Computed values

Task: estimate the HSE result for RbKAuBi in Ama2.
Answer: theoretical band gap 1.53 eV

Q: What does r2SCAN+rVV10 give for Bi1 Mg2 Sb1 Sr1 in P3m1?
A: The hole mass (in the ab plane) is 0.43 m_e and the hole mass (along c) is 0.61 m_e.